Computed values

CaSb₂SnO₆ [R3] by PBEsol -> volume of the conventional unit cell (hexagonal axes, Z = 3) 470.6 Å³
VO2 [Fm-3m] by vdW-DF-cx+U -> volume of the conventional unit cell 106.9 Å³, number of atoms in the cell 12
Zr5Co2Pd [I4/mcm] by r2SCAN -> volume of the conventional unit cell (Z = 4) 593.9 Å³
CuMn(CO3)2 [P21/c] by r²SCAN+U -> volume of the conventional unit cell (Z = 2) 196.2 Å³, volume per atom 9.810 Å³
sodium lithium tantalum telluride NaLiTa₄Te₃ [Cmcm] by r2SCAN -> volume of the conventional unit cell (36 atoms) 839.9 Å³, volume per atom 23.33 Å³
Fe₄Si₃Ge [Im-3m] by r2SCAN -> volume of the conventional unit cell 168.3 Å³, number of formula units Z 2
intermetallic TaNbGa₆ [P4/mmm] by PET-OMat-S (machine-learned potential) -> volume of the conventional unit cell 128.5 Å³, number of formula units Z 1, volume per atom 16.06 Å³
intermetallic LaCuGa₆ [P4/mmm] by r2SCAN -> volume of the conventional unit cell (8 atoms) 148.2 Å³